Computed values

Formula; Space group; Method; Electronic DOS at the Fermi energy [per eV per atom]
orthorhombic YMg₃Au₂ intermetallic; Pmc2₁; r²SCAN; 0.46